At the SCAN level, Pd$_4$MgSr$_2$Sb$_3$ [No. 115] (remark: doubtful: it includes the strain energy of another functional's geometry) shows a formation energy from the elements of -0.92 eV per atom.